Computed values

When Zr4Si2CN in P-3m1, trigonal (-1.5% biaxial strain in the (0001) plane) is calculated with LDA, the density of states within about 0.2 eV of the Fermi level is 0.331 states/eV per atom, the energy relative to the unstrained cell is 6.015 meV/atom and the mean in-plane stress, positive in tension is -4.367 GPa. We ran HSE06 on In2Pt3Mg in P-3m1, trigonal and found that its density of states within about 0.2 eV of the Fermi level is 0.296 states/eV per atom. We ran HSE06 on trigonal BaSi2 in P-3m1 (at 2 GPa) and found that its density of states within about 0.2 eV of the Fermi level is 0.195 states/eV per atom. When HfTiNbGe in P4mm is calculated with r2SCAN, the density of states within about 0.2 eV of the Fermi level is 0.712 states/eV per atom and the mean Fermi velocity is 3.455 10⁵ m/s. When PbRuLaSi in P21/m, monoclinic (+2% uniaxial strain along [010]) is calculated with PBEsol, the density of states within about 0.2 eV of the Fermi level is 0.413 states/eV per atom, the energy relative to the unstrained cell is 3.193 meV/atom and the uniaxial stress, positive in tension is 2.436 GPa. We ran r2SCAN on Al4InN2As3 in I-4m2, tetragonal and found that its density of states within about 0.2 eV of the Fermi level is 0.097 states/eV per atom. When ScTaPt4Ga2 in P-6m2 (at 9 GPa) is calculated with PBEsol, the density of states within about 0.2 eV of the Fermi level is 0.424 states/eV per atom. When RhB in P63/mmc is calculated with WC, the density of states within about 0.2 eV of the Fermi level is 0.130 states/eV per atom.